In2Zn5 (R-3m); PET-OMAD-S (machine-learned potential); unit cell volume (hexagonal axes) 385.9 Å³; number of formula units Z 3
zhangpeishanite (BaClF); B3LYP; cell volume (Z = 2) 146.8 Å³
body-centered tetragonal C; PBEsol; volume of the unit cell 47.43 Å³; number of atoms in the cell 8; volume per atom 5.928 Å³
Ga3PSb2 (I-4m2); PBE; cell volume V 323.3 Å³; number of formula units Z 2
SnHg3Se4 (Pmn21); PBEsol; cell volume V (Z = 2) 489.1 Å³
Ta2Sn2S7Se (P3m1); rVV10; cell volume 265.8 Å³; number of atoms in the cell 12
Pd4ZnAl3 (P4/mmm); r2SCAN; volume of the unit cell 113.0 Å³; number of formula units Z 1; volume per atom 14.13 Å³
CaTi2Ga4 (I4/mmm); r2SCAN; unit cell volume (Z = 2) 250.7 Å³; volume per atom 17.91 Å³